{"formula": "pseudo-orthorhombic Al2CaO8Si2", "xc": "r2SCAN meta-GGA", "remark": "signs depend on the cell's orientation", "d34 [pC/N]": 1.5, "d36 [pC/N]": -0.5}
{"formula": "B6HfTi2", "sg": "P6/mmm, No. 191", "xc": "r2SCAN meta-GGA", "principal EFG component Vzz at the Hf site [×10²¹ V/m²]": 7.79, "asymmetry parameter η of the Hf EFG tensor": 0.00, "Hf quadrupolar coupling constant CQ (absolute value) [MHz]": 635, "highest pure quadrupole resonance frequency of hafnium [MHz]": 136, "principal EFG component Vzz at the Ti site [×10²¹ V/m²]": 2.44, "asymmetry parameter η of the Ti EFG tensor": 0.00}
{"formula": "CrIrLaO6", "sg": "P-31c, No. 163", "xc": "r2SCAN+U", "rms displacement of La along c at 298 K [Å]": 0.070, "rms displacement of La perpendicular to c at 298 K [Å]": 0.094, "rms displacement of Cr along c at 298 K [Å]": 0.078, "rms displacement of Cr perpendicular to c at 298 K [Å]": 0.067, "rms displacement of Ir along c at 298 K [Å]": 0.072, "rms displacement of Ir perpendicular to c at 298 K [Å]": 0.061}
{"formula": "glassy Al-Si-Zr-O (cation ratio Al:Si:Zr = 76:12:12)", "xc": "r2SCAN+rVV10", "remark": "a learned potential made the glass", "mass per unit volume [g/cc]": 3.42}
{"formula": "Au(100) on SrBi2O4(100)", "xc": "r2SCAN+rVV10", "remark": "this method failed a lab check: work of separation", "work of separation [J m⁻²]": 0.67}
{"formula": "Ga5LaPd", "sg": "P4/mmm, No. 123", "xc": "r2SCAN meta-GGA", "unscreened plasma frequency [eV]": 5.53, "Fermi velocity vF (rms) [×10⁵ m/s]": 7.78, "figure of merit ρ0λ [×10⁻¹⁶ Ω m²]": 13.1, "ħω_p,min [eV]": 4.64, "ωp,max [eV]": 5.93, "ρ × λ (best axis) [×10⁻¹⁶ Ω m²]": 11.7}
{"formula": "CoFeNi6", "sg": "P4/mmm, No. 123", "xc": "PET-OMat-S (machine-learned potential)", "formation energy from the elements [eV per atom]": -0.03}
{"formula": "N3Sc4 (01-12)", "sg": "R-3m, No. 166", "case": "top layer half a plane of Sc, then half a plane of N, half a plane of Sc and N", "xc": "r2SCAN meta-GGA", "outward relaxation of surface Sc atoms relative to the slab center [Å]": -0.78}
{"formula": "film of HfN on AlGaN2(000-1)", "xc": "r2SCAN with HSE06 band edges", "remark": "this method failed its lab check", "n-SBH [eV]": 2.00, "p-SBH [eV]": 2.18}
{"formula": "MgCdCo2F8", "sg": "Cmmm", "xc": "r2SCAN+U", "electron effective mass m* [m_0]": 0.55}
{"formula": "Co2CuHf3", "sg": "P-3m1, No. 164", "xc": "PET-OMat-S (machine-learned potential)", "formation energy from the elements [eV per atom]": -0.30}
{"formula": "orthorhombic BaTiO3(010) deposited on LuN(100)", "xc": "r2SCAN+rVV10 with HSE06 band edges", "barrier height for holes going from BaTiO3 to LuN [eV]": -3.30, "barrier height for electrons going from LuN to BaTiO3 [eV]": -0.85}
{"formula": "BaPr2MnS5", "sg": "I4/mcm", "case": "(001) surface, ending in half a plane of BaMn over 2 S", "xc": "r2SCAN meta-GGA", "γ_surf [J m⁻²]": 0.86}
{"formula": "Cl8H2MnPb", "sg": "C2/m, No. 12", "xc": "r2SCAN+U+rVV10", "volume per atom [A^3/atom]": 23.0}
{"formula": "Zn4MnSe5", "sg": "Cm", "xc": "r2SCAN meta-GGA", "elastic stiffness constant C11 [GPa]": 109, "elastic stiffness constant C12 [GPa]": 34.7, "elastic stiffness constant C13 [GPa]": 44.1, "elastic stiffness constant C22 [GPa]": 103, "elastic stiffness constant C23 [GPa]": 47.5, "elastic stiffness constant C33 [GPa]": 97.5}
{"formula": "Ba2LaTi3O9", "sg": "Cmmm", "xc": "r2SCAN+U", "remark": "metallic, and in good metals electrons carry most of the heat", "Pugh's ratio B/G": 1.77, "longitudinal sound velocity [km/s]": 7.26, "transverse wave speed cT [km/s]": 4.12, "Debye-averaged speed of sound [km/s]": 4.58, "θD [K]": 586, "glass limit of κ_lat [W/m-K]": 1.6}